Computed values

| crystal | symmetry | system | functional | result |
|---|---|---|---|---|
| ZrAu2 | I4/mmm | - | DFT (PBEsol) | atomic volume 18 Å3/atom |
| SnPtS2Se2 | P2/m | ultrathin sheet, number of layers: 3 | r²SCAN+D3(BJ) | cleavage energy 0.4 J/m^2 |
| MoN | P63/mmc | - | phonons alone in PBEsol, at 300 K | electron MFP at 300 K 5.3 nm |
| SnSi2Ge3 | Cc | biaxial ε∥ = -1.5%, (001) plane | r2SCAN meta-GGA | effective mass of electrons 0.30 m₀ |